{"formula": "orthorhombic KV(HPO3)2", "sg": "Cmc2_1, #36", "xc": "r²SCAN+U", "Curie-Weiss temperature θCW [K]": -2.7}
{"formula": "trigonal ScInIrO6", "sg": "P-31c, #163", "xc": "DFT-r2SCAN", "Curie-Weiss temperature θCW [K]": -295}
{"formula": "trigonal TiW2", "sg": "P-3m1, #164", "xc": "DFT-r2SCAN", "Curie-Weiss temperature θCW [K]": 118}
{"formula": "tetragonal Ti2VZnC", "sg": "P4/mmm, #123", "xc": "DFT-r2SCAN", "remark": "With all its spins parallel, the crystal lies 5.6 meV per spin above this order in r2SCAN, which is far more than in the model. So its spins don't follow the model, and none of these values can be relied on", "Curie-Weiss temperature θCW [K]": 162}
{"formula": "rhombohedral Ba6Gd2W3O18", "sg": "R-3m, #166", "xc": "DFT-r2SCAN", "Curie-Weiss temperature θCW [K]": 0.42}
{"formula": "monoclinic Y2NiF8", "sg": "C2/m, #12", "xc": "r²SCAN+U", "Curie-Weiss temperature θCW [K]": -2.4}
{"formula": "CaCoF4", "sg": "I4/mcm", "xc": "r²SCAN+U", "Curie-Weiss temperature θCW [K]": -5.8}
{"formula": "rhombohedral Ga2AlCrO6", "sg": "R3, #146", "xc": "r²SCAN+U", "Curie-Weiss temperature θCW [K]": -5.0}
{"formula": "trigonal KCdRuCl6", "sg": "P312, #149", "xc": "r²SCAN+rVV10", "Curie-Weiss temperature θCW [K]": -10}
{"formula": "monoclinic BaAg2F6", "sg": "C2/c, #15", "xc": "DFT-r2SCAN", "Curie-Weiss temperature θCW [K]": -129}
{"formula": "tetragonal Cs3WF6", "sg": "P4/mnc, #128", "xc": "r²SCAN+U", "Curie-Weiss temperature θCW [K]": -0.32}
{"formula": "monoclinic HgFeCl2", "sg": "C2/m, #12", "xc": "r²SCAN+U+rVV10", "Curie-Weiss temperature θCW [K]": 16}
{"formula": "Gd3AgGeS7", "sg": "P63", "xc": "DFT-r2SCAN", "Curie-Weiss temperature θCW [K]": -3.4}
{"formula": "VOF2", "sg": "P1", "xc": "r²SCAN+U", "Curie-Weiss temperature θCW [K]": 211}
{"formula": "monoclinic AgMnF4·4H2O", "sg": "P2_1/m, #11", "xc": "r²SCAN+U+rVV10", "Curie-Weiss temperature θCW [K]": 4.8}
{"formula": "tetragonal Ti2MnIr2AgGa2", "sg": "P-4m2, #115", "xc": "DFT-r2SCAN", "Curie-Weiss temperature θCW [K]": 182, "width of the magnon spectrum [meV]": 175}